We ran r2SCAN+rVV10 on Au3Bi3Sr (space group P63/m) and found that its Au 5d electron count per atom (filled states) is 9.7, its barycentre of the filled part of the Au 5d band referenced to the Fermi energy is -4.85 eV, its Bi 6s electron count per atom (filled states) is 1.9, its barycentre of the filled part of the Bi 6s band referenced to the Fermi energy is -11.03 eV, its Bi 6p electron count per atom (filled states) is 3.4 and its barycentre of the filled part of the Bi 6p band referenced to the Fermi energy is -3.04 eV.

We ran HSE06 + SOC on Si1−xGex (x = 0.59375)/Si1−xGex (x = 0.1875) on a (001) Si substrate and found that its conduction band offset of Si0.8125Ge0.1875 with respect to Si0.40625Ge0.59375 is -0.155 eV, its valence band offset of Si0.40625Ge0.59375 with respect to Si0.8125Ge0.1875 is 0.422 eV, its computed band gap of Si0.40625Ge0.59375 is 0.713 eV and its computed band gap of Si0.8125Ge0.1875 is 0.980 eV.

We ran r²SCAN on MoNiP2 (space group Pnma) and found that its L* (CIELAB colour) is 76, its redness (a*) is -2, its b* coordinate in CIELAB colour space is 3 and its CIELAB chroma C* is 4.

We ran PET-MAD-S 1.6 (machine-learned potential) on Ge3Ir2Ni2Si (space group Pm) and found that its V/N is 14.4 A^3/atom.

When Ca2Mg2Zn (space group Cmc21) is calculated with r²SCAN, the second-order elastic constant C11 is 47.3 GPa, the second-order elastic constant C12 is 30.4 GPa, the second-order elastic constant C13 is 29.3 GPa, the second-order elastic constant C22 is 34.9 GPa, the second-order elastic constant C23 is 18.9 GPa and the second-order elastic constant C33 is 46.1 GPa.

When RbNa2H3 (space group Immm) (+1.5% uniaxial strain along [001], other dimensions held) is calculated with r²SCAN, the softest optical mode frequency at q = 0 (negative if unstable) is 74.10 1/cm.

We ran r²SCAN on CoPdNi4 (space group Cmmm) and found that its distance from Co to its farthest first-shell neighbor is 2.575 angstrom.

When CrFeRh2 (space group Pmmm) is calculated with r²SCAN, the L* (CIELAB colour) is 85, the redness (a*) is -1, the b* coordinate in CIELAB colour space is 1 and the CIELAB chroma C* is 2.